Computed values

cubic CdPt3 (Pm-3m) was studied in DFT (r2SCAN), where its volume of the conventional unit cell (Z = 1) equals 64.16 Å³.

Within DFT (r2SCAN), cubic Mo7Ge (Pm-3) is found to have a volume of the conventional unit cell (8 atoms) of 124.1 Å³.

Within DFT (PBE), CuSn4AuBi4 (C2) is found to have a volume of the conventional unit cell (20 atoms) of 558.8 Å³ and a volume per atom of 27.94 Å³.

Within PBEsol+D3(BJ), tetragonal SnIn2MgAs4 (I-42m) is found to have a volume of the conventional unit cell (16 atoms) of 430.3 Å³ and a volume per atom of 26.90 Å³.

Within DFT (r2SCAN), tetragonal Ni4HfCaSi4 (P4/mmm) is found to have a volume of the conventional unit cell of 141.9 Å³ and a number of formula units Z of 1.

Within DFT (PBEsol), SrRu2Ge2 (Fddd) is found to have a volume of the conventional unit cell of 801.4 Å³, a number of formula units Z of 8 and a volume per atom of 20.03 Å³.

Within r2SCAN+rVV10, triclinic V5Al7LiS16 (P1) is found to have a volume of the conventional unit cell (Z = 1) of 525.2 Å³.

Within DFT (r2SCAN), monoclinic In5Pt2Hf4 (P2/m) is found to have a volume of the conventional unit cell of 231.8 Å³ and a number of atoms in the cell of 11.

Within DFT (r2SCAN), KCuSe (Cmcm) is found to have a volume of the conventional unit cell (12 atoms) of 331.8 Å³.

tetragonal Hf2CuAs3 (P-4m2) was studied in DFT (PBEsol), where its volume of the conventional unit cell (6 atoms) equals 105.2 Å³.

monoclinic Mo5Cs3S10Cl3 (P21) was studied in r2SCAN+rVV10, where its volume of the conventional unit cell equals 1131 Å³ and its number of atoms in the cell equals 42.

Within r2SCAN+rVV10, orthorhombic CdCs2Se2 (Ibam) is found to have a volume of the conventional unit cell (Z = 4) of 756.6 Å³.

Within DFT (PBEsol), tetragonal ScErP2O8 (I-4m2) is found to have a volume of the conventional unit cell (24 atoms) of 267.5 Å³.

Within r2SCAN+rVV10, monoclinic AsSeCl (P21/c) is found to have a volume of the conventional unit cell of 329.3 Å³, a number of formula units Z of 4 and a volume per atom of 27.44 Å³.

Within PET-OMat (a learned potential that was trained on PBE), at its own relaxed structure and not DFT's, YbCl2 (Pbca) is found to have a volume of the conventional unit cell (24 atoms) of 542.4 Å³ and a volume per atom of 22.60 Å³.

trigonal ordered Sn0.5Si1.5GeC (P3m1) was studied in PET-MAD-S 1.6 (machine-learned potential), where its volume of the conventional unit cell equals 135.1 Å³ and its number of atoms in the cell equals 8.

Within rVV10, rhombohedral SnS2 (tin disulfide) (R-3m) is found to have a volume of the conventional unit cell (hexagonal axes) of 236.7 Å³ and a number of formula units Z of 3.

K2TaNbO6 (Amm2) was studied in LAK, where its volume of the conventional unit cell (20 atoms) equals 263.6 Å³.

Within HSE12s, tetragonal SnAuCu (I4/mmm) is found to have a volume of the conventional unit cell (12 atoms) of 219.9 Å³.

CaAg2GeS3Se (P21) was studied in PET-OMat-S (machine-learned potential), where its volume of the conventional unit cell equals 393.8 Å³ and its number of formula units Z equals 2.

Within r2SCAN+U, triclinic TiPtO3 (P-1) is found to have a volume of the conventional unit cell (10 atoms) of 120.7 Å³.

Cu2MnNiF7 (Imma) was studied in PBE+U, where its volume of the conventional unit cell (Z = 4) equals 557.0 Å³.

rhombohedral In4PAs3 (R-3m) was studied in MACE-MPA-0 (machine-learned potential), where its volume of the conventional unit cell (hexagonal axes) equals 547.8 Å³ and its number of formula units Z equals 3.

tetragonal ZrCo2Si2 (I4/mmm) was studied in SevenNet-l3i5 (machine-learned potential), where its volume of the conventional unit cell equals 135.8 Å³ and its number of formula units Z equals 2.

Within PET-OMat-S (machine-learned potential), rhombohedral Ni3Al2P (R-3m) is found to have a volume of the conventional unit cell (hexagonal axes, Z = 3) of 217.5 Å³.

Within MACE-MPA-0 (machine-learned potential), hcp magnesium (P63/mmc) is found to have a volume of the conventional unit cell (2 atoms) of 45.51 Å³.

Within DFT (PBE), orthorhombic CdHfO3 (cadmium hafnate) (Cmcm) is found to have a volume of the conventional unit cell (Z = 4) of 253.2 Å³ and a volume per atom of 12.66 Å³.

Within DFT (r2SCAN), Sr3HoRhO6 (R-3c) is found to have a volume of the conventional unit cell (hexagonal axes, 66 atoms) of 933.2 Å³.

Within DFT (r2SCAN), rhombohedral ZnRh2Ba2 (R-3m) is found to have a volume of the conventional unit cell (hexagonal axes, Z = 3) of 497.1 Å³.

Within SCAN, orthorhombic PtHfGe (Pnma) is found to have a volume of the conventional unit cell (Z = 4) of 195.6 Å³.

Within DFT (r2SCAN), 3R-calcium digermanide (R-3m) is found to have a volume of the conventional unit cell (hexagonal axes, 9 atoms) of 215.0 Å³.

orthorhombic ordered In0.25Ga0.75P0.75Sb0.25 (Pmm2) was studied in DFT (PBE), where its volume of the conventional unit cell equals 193.3 Å³ and its number of atoms in the cell equals 8.